First-principles data

Crystal & Symmetry & Theory & Result \\
\hline
CrH₂Cl₆ & C2/c & r2SCAN+U+rVV10 & effective electron mass in the b direction 8.6 m0; electron effective mass along a direction 29° from [101] 13 m0; electron effective mass along a direction 9° from [101̄] 18 m0 \\
Na₅Sn₂ & R3̄m & DFT-r2SCAN & real part of the dielectric function at 633 nm 13; imaginary dielectric function ε2(633 nm) 17 \\